Computed values

According to rev-vdW-DF2, ordered Hf0.5Ti0.5S2 (P2/m, no. 10) has a cell volume (6 atoms) of 120.7 Å³.

At the r2SCAN level, CaCuGa2Al (I-4m2, no. 119) shows a cell volume (Z = 2) of 183.2 Å³.

At the r²SCAN+rVV10 level, SrBi2O4 (C2/m, no. 12) shows a cell volume of 498.7 Å³ and a number of formula units Z of 4.

At the rVV10 level, ordered GeSe0.25Te0.5S0.25 (Cm, no. 8) shows a cell volume (32 atoms) of 857.6 Å³.

According to PET-MAD-S 1.6 (machine-learned potential), Tl3SeF (P21/m, no. 11) has a cell volume of 288.8 Å³ and a number of atoms in the cell of 10.

According to r²SCAN+U, MnTiO4 (P42/m, no. 84) has a cell volume (24 atoms) of 289.9 Å³.

At the r²SCAN+rVV10 level, Co4HfZrSi4 (Cmmm, no. 65) shows a cell volume of 261.8 Å³ and a number of formula units Z of 2.

According to LDA, AgO (P42/mmc) has a cell volume (4 atoms) of 55.26 Å³.

According to GFN1-xTB (tight binding), CSi3 (P3m1, no. 156) has a cell volume of 65.13 Å³, a number of atoms in the cell of 4 and a volume per atom of 16.28 Å³.

According to PBEsol, Na3LiZn2S4 (Imm2, no. 44) has a cell volume of 388.5 Å³ and a number of formula units Z of 2.

According to HSE06, Pd3B2 (R-3c) has a cell volume (hexagonal axes, Z = 6) of 355.9 Å³.

According to r2SCAN, Nb2CuSi2 (Immm) has a cell volume (10 atoms) of 145.0 Å³ and a volume per atom of 14.50 Å³.

According to PBEsol, K2WAuF6 (Fm-3m, no. 225) has a cell volume of 954.3 Å³ and a number of formula units Z of 4.

At the r²SCANh level, VCl3 (R-3) shows a cell volume (hexagonal axes, 24 atoms) of 589.0 Å³ and a volume per atom of 24.54 Å³.

At the LDA level, Li2SnSTe2 (P3m1, no. 156) shows a cell volume (6 atoms) of 133.6 Å³.

According to r2SCAN, SmCoGa5 (P4/mmm) has a cell volume (Z = 1) of 121.6 Å³.